[vdW-DF3-opt2] AlBiO3 in Cm, No. 8: volume of the unit cell = 119.2 Å³, number of formula units Z = 2
[PET-MAD-S 1.6+D3(BJ) (machine-learned potential)] HfTiSi2C4 in P3m1: volume of the unit cell = 98.04 Å³, number of atoms in the cell = 8